Simulation summary

ZrNi2Al3 in P6/mmm was studied in r2SCAN, where its energy above hull equals 56 meV/atom, its cohesive energy equals 4.92 eV/atom, its states at Fermi level equals 0.39 per eV per atom, its unenhanced Sommerfeld coefficient equals 5.46 mJ/(mol K²) and its density equals 5.50 g/cm³.
Ba1 O4 Pd1 Sr1 in I4mm was studied in r2SCAN, where its energy above hull equals 63 meV/atom, its cohesive energy equals 4.75 eV/atom, its states at Fermi level equals 0.26 per eV per atom, its unenhanced Sommerfeld coefficient equals 4.34 mJ/(mol K²) and its density equals 6.39 g/cm³.